{"formula": "zinc-blende GaAs", "sg": "F-43m", "case": "Ta on Ga's site", "xc": "r2SCAN with HSE06 band edges", "zero phonon line (electron capture at charge +1) [eV]": 0.82, "relaxation energy (electron capture at charge +1) [eV]": 0.11, "mean phonon energy (electron capture at charge +1) [meV]": 26, "lower bound on the Huang Rhys factor (electron capture at charge +1)": 4.5, "classical barrier to nonradiative capture (electron capture at charge +1) [eV]": 1.10, "emission peak if radiative (electron capture at charge +1) [eV]": 0.71}
{"formula": "Al2SbAs", "sg": "I-42d, #122", "case": "O atom occupying a Sb lattice site (O_Sb)", "xc": "r2SCAN+rVV10 with HSE06 band edges", "remark": "further charges may be stable", "zero phonon line (electron capture at charge 0) [eV]": 0.93, "relaxation energy (electron capture at charge 0) [eV]": 0.71, "mean phonon energy (electron capture at charge 0) [meV]": 18, "lower bound on the Huang Rhys factor (electron capture at charge 0)": 39.5, "classical barrier to nonradiative capture (electron capture at charge 0) [eV]": 0.02}
{"formula": "YP5O14", "sg": "C2/c, #15", "case": "Y vacancy defect (v_Y), site multiplicity 4, Wyckoff letter e, coordinates 0 0.47 0.25", "xc": "r2SCAN with HSE06 band edges", "zero phonon line (electron capture at charge -2) [eV]": 3.24, "relaxation energy (electron capture at charge -2) [eV]": 1.49, "mean phonon energy (electron capture at charge -2) [meV]": 99, "lower bound on the Huang Rhys factor (electron capture at charge -2)": 15.1, "classical barrier to nonradiative capture (electron capture at charge -2) [eV]": 0.51, "emission peak if radiative (electron capture at charge -2) [eV]": 1.75}
{"formula": "CrVO4-type InPO4", "sg": "Cmcm, #63", "case": "H interstitial (H_i)", "xc": "r2SCAN with HSE06 band edges", "remark": "further charges may be stable", "zero phonon line (hole capture at charge 0) [eV]": 4.02, "relaxation energy (hole capture at charge 0) [eV]": 1.55, "mean phonon energy (hole capture at charge 0) [meV]": 68, "lower bound on the Huang Rhys factor (hole capture at charge 0)": 22.7, "classical barrier to nonradiative capture (hole capture at charge 0) [eV]": 0.99, "emission peak if radiative (hole capture at charge 0) [eV]": 2.48}
{"formula": "SrTeO4", "sg": "Pbcn, #60", "case": "F atom occupying an O lattice site (F_O), 8d: 0.21, 0.33, 0.13", "xc": "r2SCAN with HSE06 band edges", "zero phonon line (hole capture at charge -1) [eV]": 2.63, "relaxation energy (hole capture at charge -1) [eV]": 1.29, "mean phonon energy (hole capture at charge -1) [meV]": 47, "lower bound on the Huang Rhys factor (hole capture at charge -1)": 27.5, "classical barrier to nonradiative capture (hole capture at charge -1) [eV]": 0.35, "emission peak if radiative (hole capture at charge -1) [eV]": 1.35}
{"formula": "monoclinic RbTaO3", "sg": "C2/m", "case": "Ti on Ta's site, site 4h at 0 0.19 0.5", "xc": "r2SCAN with HSE06 band edges", "zero phonon line (electron capture at charge 0) [eV]": 3.84, "relaxation energy (electron capture at charge 0) [eV]": 1.50, "mean phonon energy (electron capture at charge 0) [meV]": 60, "lower bound on the Huang Rhys factor (electron capture at charge 0)": 25.0, "classical barrier to nonradiative capture (electron capture at charge 0) [eV]": 0.91, "emission peak if radiative (electron capture at charge 0) [eV]": 2.34}
{"formula": "orthorhombic Sb2Se3", "case": "native Sb interstitial (Sb_i)", "xc": "r2SCAN+rVV10 with HSE06 band edges", "zero phonon line (electron capture at charge +3) [eV]": 0.73}
{"formula": "tetragonal BaTiO3", "sg": "P4mm", "case": "interstitial Ti", "xc": "hybrid DFT (HSE06)", "remark": "By its imaginary polar vibration the perfect crystal would distort at 0 K, and these numbers are for the undistorted form", "zero phonon line (hole capture at charge +3) [eV]": 2.17, "relaxation energy (hole capture at charge +3) [eV]": 1.04, "mean phonon energy (hole capture at charge +3) [meV]": 58, "classical barrier to nonradiative capture (hole capture at charge +3) [eV]": 0.31, "emission peak if radiative (hole capture at charge +3) [eV]": 1.13, "emission width at 300 K (hole capture at charge +3) [eV]": 0.64}
{"formula": "Sr3Ta6Si4O26", "sg": "P-62m", "case": "Ti on Ta's site", "xc": "r2SCAN with HSE06 band edges", "zero phonon line (electron capture at charge 0) [eV]": 3.41, "relaxation energy (electron capture at charge 0) [eV]": 1.50, "mean phonon energy (electron capture at charge 0) [meV]": 61, "lower bound on the Huang Rhys factor (electron capture at charge 0)": 24.6, "classical barrier to nonradiative capture (electron capture at charge 0) [eV]": 0.61, "emission peak if radiative (electron capture at charge 0) [eV]": 1.91}
{"formula": "SbOF3", "sg": "P-1", "case": "O on F's site, site 2i at 0.23 0.56 0.52", "xc": "r2SCAN+rVV10 with HSE06 band edges", "remark": "further charges may be stable", "zero phonon line (electron capture at charge 0) [eV]": 2.60, "relaxation energy (electron capture at charge 0) [eV]": 1.60, "mean phonon energy (electron capture at charge 0) [meV]": 54, "lower bound on the Huang Rhys factor (electron capture at charge 0)": 29.6, "classical barrier to nonradiative capture (electron capture at charge 0) [eV]": 0.16, "emission peak if radiative (electron capture at charge 0) [eV]": 1.00}
{"formula": "BaTi2O5", "sg": "Pnma, #62", "case": "Pm atom occupying a Ba lattice site (Pm_Ba)", "xc": "r2SCAN with HSE06 band edges", "remark": "further charges may be stable", "zero phonon line (hole capture at charge 0) [eV]": 3.98, "relaxation energy (hole capture at charge 0) [eV]": 0.78, "mean phonon energy (hole capture at charge 0) [meV]": 80, "lower bound on the Huang Rhys factor (hole capture at charge 0)": 9.8, "classical barrier to nonradiative capture (hole capture at charge 0) [eV]": 3.29, "emission peak if radiative (hole capture at charge 0) [eV]": 3.20}
{"formula": "Y2WO6", "sg": "P2_12_12_1, #19", "case": "H interstitial (H_i)", "xc": "r2SCAN with HSE06 band edges", "zero phonon line (hole capture at charge 0) [eV]": 4.10, "relaxation energy (hole capture at charge 0) [eV]": 0.95, "mean phonon energy (hole capture at charge 0) [meV]": 80, "lower bound on the Huang Rhys factor (hole capture at charge 0)": 11.8, "classical barrier to nonradiative capture (hole capture at charge 0) [eV]": 2.61, "emission peak if radiative (hole capture at charge 0) [eV]": 3.15}
{"formula": "ZrO2", "sg": "P4_2/nmc, #137", "case": "Na interstitial (Na_i)", "xc": "DD-RSH-CAM", "remark": "further charges may be stable", "zero phonon line (hole capture at charge 0) [eV]": 6.07, "relaxation energy (hole capture at charge 0) [eV]": 0.94, "mean phonon energy (hole capture at charge 0) [meV]": 72, "lower bound on the Huang Rhys factor (hole capture at charge 0)": 13.0, "classical barrier to nonradiative capture (hole capture at charge 0) [eV]": 7.01, "emission peak if radiative (hole capture at charge 0) [eV]": 5.13}
{"formula": "CaZr2TeO8", "sg": "Cmmm, #65", "case": "Ca on the Zr site (Ca_Zr)", "xc": "r2SCAN with HSE06 band edges", "zero phonon line (electron capture at charge -1) [eV]": 2.68, "relaxation energy (electron capture at charge -1) [eV]": 1.54, "mean phonon energy (electron capture at charge -1) [meV]": 56, "lower bound on the Huang Rhys factor (electron capture at charge -1)": 27.4, "classical barrier to nonradiative capture (electron capture at charge -1) [eV]": 0.21, "emission peak if radiative (electron capture at charge -1) [eV]": 1.14}
{"formula": "CuAlBr4", "sg": "P-42c, #112", "case": "Br vacancy defect (v_Br)", "xc": "r2SCAN+rVV10 with HSE06 band edges", "remark": "further charges may be stable", "zero phonon line (electron capture at charge +1) [eV]": 2.08, "relaxation energy (electron capture at charge +1) [eV]": 0.79, "emission peak if radiative (electron capture at charge +1) [eV]": 1.28, "emission width at 300 K (electron capture at charge +1) [eV]": 0.49}
{"formula": "RbPaS3", "sg": "Pm-3m", "case": "interstitial Pa", "xc": "r2SCAN+rVV10 with HSE06 band edges", "remark": "further charges may be stable", "zero phonon line (hole capture at charge +2) [eV]": 1.19, "relaxation energy (hole capture at charge +2) [eV]": 0.25, "emission peak if radiative (hole capture at charge +2) [eV]": 0.94, "emission width at 300 K (hole capture at charge +2) [eV]": 0.27}
{"formula": "GaAl3As4", "sg": "P-43m", "case": "As on Al's site", "xc": "r2SCAN with HSE06 band edges", "zero phonon line (hole capture at charge 0) [eV]": 1.07, "relaxation energy (hole capture at charge 0) [eV]": 0.12, "emission peak if radiative (hole capture at charge 0) [eV]": 0.96, "emission width at 300 K (hole capture at charge 0) [eV]": 0.18}
{"formula": "ekanite (Ca2ThSi8O20)", "case": "Th on the Ca site (Th_Ca)", "xc": "r2SCAN with HSE06 band edges", "remark": "further charges may be stable", "zero phonon line (hole capture at charge +1) [eV]": 5.37, "mean phonon energy (hole capture at charge +1) [meV]": 73, "emission peak if radiative (hole capture at charge +1) [eV]": 4.20, "emission width at 300 K (hole capture at charge +1) [eV]": 0.73}
{"formula": "YAl3N4", "sg": "Cm, #8", "case": "Sm atom occupying an Y lattice site (Sm_Y)", "xc": "r2SCAN with HSE06 band edges", "zero phonon line (electron capture at charge +1) [eV]": 3.34, "relaxation energy (electron capture at charge +1) [eV]": 0.74, "mean phonon energy (electron capture at charge +1) [meV]": 66, "lower bound on the Huang Rhys factor (electron capture at charge +1)": 11.1, "classical barrier to nonradiative capture (electron capture at charge +1) [eV]": 2.31, "emission peak if radiative (electron capture at charge +1) [eV]": 2.61}
{"formula": "stannite-type Cu2ZnGeS4", "case": "Sb atom occupying a Ge lattice site (Sb_Ge)", "xc": "r2SCAN with HSE06 band edges", "zero phonon line (electron capture at charge +1) [eV]": 0.90, "relaxation energy (electron capture at charge +1) [eV]": 0.31, "mean phonon energy (electron capture at charge +1) [meV]": 39, "lower bound on the Huang Rhys factor (electron capture at charge +1)": 7.8, "classical barrier to nonradiative capture (electron capture at charge +1) [eV]": 0.28, "emission peak if radiative (electron capture at charge +1) [eV]": 0.59}
{"formula": "Y3Al5O12 garnet", "case": "Hf atom occupying an Y lattice site (Hf_Y)", "xc": "hybrid DFT (HSE06)", "remark": "further charges may be stable", "zero phonon line (hole capture at charge 0) [eV]": 5.50, "relaxation energy (hole capture at charge 0) [eV]": 0.94, "mean phonon energy (hole capture at charge 0) [meV]": 74, "lower bound on the Huang Rhys factor (hole capture at charge 0)": 12.7, "classical barrier to nonradiative capture (hole capture at charge 0) [eV]": 5.56, "emission peak if radiative (hole capture at charge 0) [eV]": 4.56}
{"formula": "Cu2CdSiTeSe3", "sg": "Cm, #8", "case": "In atom occupying a Cd lattice site (In_Cd)", "xc": "r2SCAN with HSE06 band edges", "zero phonon line (hole capture at charge 0) [eV]": 1.16, "relaxation energy (hole capture at charge 0) [eV]": 0.30, "mean phonon energy (hole capture at charge 0) [meV]": 23, "lower bound on the Huang Rhys factor (hole capture at charge 0)": 12.7, "classical barrier to nonradiative capture (hole capture at charge 0) [eV]": 0.63, "emission peak if radiative (hole capture at charge 0) [eV]": 0.87}
{"formula": "Rb2SbB3O8", "sg": "P2_1/c, #14", "case": "F atom occupying an O lattice site (F_O), site multiplicity 4, Wyckoff letter e, coordinates 0.05 0.65 0.71", "xc": "r2SCAN with HSE06 band edges", "zero phonon line (hole capture at charge -1) [eV]": 3.32, "relaxation energy (hole capture at charge -1) [eV]": 1.48, "mean phonon energy (hole capture at charge -1) [meV]": 68, "classical barrier to nonradiative capture (hole capture at charge -1) [eV]": 0.57, "emission peak if radiative (hole capture at charge -1) [eV]": 1.83, "emission width at 300 K (hole capture at charge -1) [eV]": 0.80}
{"formula": "defect chalcopyrite CdAl2Te4", "sg": "I-4", "case": "F on Te's site", "xc": "r2SCAN+rVV10 with HSE06 band edges", "zero phonon line (electron capture at charge 0) [eV]": 1.45, "relaxation energy (electron capture at charge 0) [eV]": 0.75, "mean phonon energy (electron capture at charge 0) [meV]": 21, "lower bound on the Huang Rhys factor (electron capture at charge 0)": 35.7, "classical barrier to nonradiative capture (electron capture at charge 0) [eV]": 0.17, "emission peak if radiative (electron capture at charge 0) [eV]": 0.71}
{"formula": "TiSiO4", "sg": "F-43m, #216", "case": "H interstitial (H_i)", "xc": "r2SCAN with HSE06 band edges", "zero phonon line (hole capture at charge 0) [eV]": 4.15, "relaxation energy (hole capture at charge 0) [eV]": 1.23, "mean phonon energy (hole capture at charge 0) [meV]": 99, "classical barrier to nonradiative capture (hole capture at charge 0) [eV]": 1.74, "emission peak if radiative (hole capture at charge 0) [eV]": 2.93, "emission width at 300 K (hole capture at charge 0) [eV]": 0.84}
{"formula": "B2AsP", "sg": "P-4m2, #115", "case": "P on the B site (P_B)", "xc": "r2SCAN with HSE06 band edges", "zero phonon line (hole capture at charge +1) [eV]": 0.96, "relaxation energy (hole capture at charge +1) [eV]": 0.21, "mean phonon energy (hole capture at charge +1) [meV]": 44, "lower bound on the Huang Rhys factor (hole capture at charge +1)": 4.7, "classical barrier to nonradiative capture (hole capture at charge +1) [eV]": 0.67, "emission peak if radiative (hole capture at charge +1) [eV]": 0.75}
{"formula": "CaV2O6", "sg": "C2/m, #12", "case": "O vacancy defect (Va_O), Wyckoff position 4i (0.09, 0, 0.73)", "xc": "r2SCAN with HSE06 band edges", "remark": "further charges may be stable", "zero phonon line (electron capture at charge +2) [eV]": 2.26, "relaxation energy (electron capture at charge +2) [eV]": 1.00, "mean phonon energy (electron capture at charge +2) [meV]": 50, "lower bound on the Huang Rhys factor (electron capture at charge +2)": 20.0, "classical barrier to nonradiative capture (electron capture at charge +2) [eV]": 0.40, "emission peak if radiative (electron capture at charge +2) [eV]": 1.26}
{"formula": "Y2Mo3O12", "sg": "Pba2, #32", "case": "H interstitial (H_i)", "xc": "r2SCAN with HSE06 band edges", "zero phonon line (hole capture at charge 0) [eV]": 4.15, "relaxation energy (hole capture at charge 0) [eV]": 1.19, "mean phonon energy (hole capture at charge 0) [meV]": 77, "lower bound on the Huang Rhys factor (hole capture at charge 0)": 15.5, "classical barrier to nonradiative capture (hole capture at charge 0) [eV]": 1.83, "emission peak if radiative (hole capture at charge 0) [eV]": 2.95}
{"formula": "Ba3SrTi4O12", "sg": "I4mm, #107", "case": "O vacancy defect (v_O), on the 8c site with fractional coordinates (0.25, 0.25, 0.48)", "xc": "DD-RSH-CAM", "remark": "further charges may be stable; By its imaginary polar vibration the perfect crystal would distort at 0 K, and these numbers are for the undistorted form", "zero phonon line (hole capture at charge +1) [eV]": 3.54, "relaxation energy (hole capture at charge +1) [eV]": 0.99, "mean phonon energy (hole capture at charge +1) [meV]": 91, "lower bound on the Huang Rhys factor (hole capture at charge +1)": 10.9, "emission peak if radiative (hole capture at charge +1) [eV]": 2.55}
{"formula": "olivine-type Mg2SiSe4", "case": "native Si interstitial (Si_i)", "xc": "r2SCAN with HSE06 band edges", "remark": "further charges may be stable", "zero phonon line (hole capture at charge +1) [eV]": 1.54, "relaxation energy (hole capture at charge +1) [eV]": 1.24, "mean phonon energy (hole capture at charge +1) [meV]": 15, "lower bound on the Huang Rhys factor (hole capture at charge +1)": 82.2, "classical barrier to nonradiative capture (hole capture at charge +1) [eV]": 0.02}
{"formula": "CaY2O4", "sg": "Cmcm, #63", "case": "O vacancy defect (v_O), on the 4c site with fractional coordinates (0, 0.47, 0.25)", "xc": "r2SCAN with HSE06 band edges", "remark": "further charges may be stable", "zero phonon line (hole capture at charge +1) [eV]": 3.01, "mean phonon energy (hole capture at charge +1) [meV]": 47, "emission peak if radiative (hole capture at charge +1) [eV]": 1.98}
{"formula": "Ba3ZnNb2O9", "sg": "P-3m1, #164", "case": "N atom occupying an O lattice site (N_O), Wyckoff position 6i (0.17, 0.83, 0.68)", "xc": "r2SCAN with HSE06 band edges", "remark": "further charges may be stable", "zero phonon line (electron capture at charge 0) [eV]": 2.68, "relaxation energy (electron capture at charge 0) [eV]": 1.30, "mean phonon energy (electron capture at charge 0) [meV]": 58, "lower bound on the Huang Rhys factor (electron capture at charge 0)": 22.5, "classical barrier to nonradiative capture (electron capture at charge 0) [eV]": 0.37, "emission peak if radiative (electron capture at charge 0) [eV]": 1.38}